First-principles data

Formula & Symmetry & Theory & Remark & Result \\
\hline
CaPbF$_{4}$ & P4/mmm & DFT-r2SCAN & - & net moment 0.00 μB/formula unit \\
MnSe & R$\bar{3}$m & DFT-PBEsol & - & total magnetic moment per formula unit 0.00 μB \\
ZnMn$_{3}$TeO$_{10}$ & P4$_{2}$nm & r2SCAN+U & - & magnetic moment per formula unit 0.00 μB \\
LaMgAlSi2 & P3m1 & DFT-r2SCAN & - & net moment per formula unit 0.00 μB \\
Sm$_{3}$Y$_{2}$Pd$_{2}$Sb & Fmm2 & DFT-r2SCAN & 4f moments left out & net magnetic moment 0.00 μB/formula unit \\
CsTlNbBr$_{6}$ & C2/c & r2SCAN+rVV10 & - & magnetic moment 1.00 μB/formula unit \\
MnSn$_{2}$TaO$_{8}$ & Imm2 & HSE12 & another spin order may be lower & net moment per formula unit 4.00 μB \\
BiTh3N3 & P63mc & DFT-PBE & - & total spin moment per formula unit 0.00 μB \\
CaGaTeO$_{6}$ & P$\bar{3}$1c & DFT-r2SCAN & - & total magnetic moment 1.00 μB per formula unit \\
Sc$_{2}$Hf$_{3}$Ge$_{4}$ & Pnma & DFT-r2SCAN & the magnetic order is undecided & total spin moment per formula unit 0.92 μB \\
Ac$_{2}$Al$_{2}$Ge & Cmcm & DFT-r2SCAN & - & magnetic moment 0.00 μB per formula unit \\
Li$_{3}$Ca$_{3}$RhPd$_{2}$ & P$\bar{6}$2m & BEEF-vdW & - & magnetic moment per formula unit 0.00 μB \\